Computed values

In6N5As (P31m, no. 157); GGA-PBEsol; cell volume 205.2 Å³; number of atoms in the cell 12